Calculated properties

LiGaAlAsTe2 [Cmc21] by r2SCAN+rVV10 => calculated minimum direct band gap 1.25 eV
LaAg2Bi2 [Cmcm] by r2SCAN+rVV10 => mean imaginary dielectric constant ε₂ due to interband transitions at wavelengths of 800 to 2500 nm 24
chlorine on an interstitial interface site of a NiSi₂(001) film on Si(001), 1.69×10¹⁴ per cm² by HSE (remark: another sort of site lies lower; a lone dopant may differ; an idealized interface; the same calculation in r2SCAN failed its lab check) => energy of segregation from the silicon interior to the interface -1.87 eV, E_seg (relative to bulk NiSi₂) -4.23 eV, ΔE for impurity transfer (bulk Si → bulk NiSi₂) 2.35 eV, ΔΦ_Bn (doped − undoped) 0.29 eV
LuV₂ [P6/mmm] by PBEsol+DMFT => maximum long-time d-shell magnetic moment in the paramagnetic phase 0.397 Bohr magnetons, maximum instantaneous local moment of a d shell 2.009 Bohr magnetons, quasiparticle mass enhancement 1/Z 1.394